r2SCAN gives YNi2Zn9 (#141) a wavelength at the reflectance minimum of 520 nm and a dip reflectance of 55 %.
r2SCAN gives ordered AgIn0.5Al0.5 (#25) a wavelength at the reflectance minimum of 450 nm and a dip reflectance of 72 %.
r2SCAN predicts that ZnAl3 (#166) has a wavelength at the reflectance minimum of 660 nm and a dip reflectance of 84 %.
r2SCAN predicts that LaIr2Zn2B (#123) has a wavelength at the reflectance minimum of 740 nm and a dip reflectance of 41 %.
r2SCAN predicts that Hf5ZrAl3 (#193) has a wavelength at the reflectance minimum of 600 nm and a dip reflectance of 46 %.
r²SCAN+rVV10 gives cerium monotelluride (#221) a wavelength at the reflectance minimum of 670 nm and a dip reflectance of 24 %.
r2SCAN predicts that SrAu4Bi (#216) has a wavelength at the reflectance minimum of 620 nm and a dip reflectance of 51 %.
r2SCAN predicts that MnCoIr2 (#119) has a wavelength at the reflectance minimum of 570 nm and a dip reflectance of 62 %.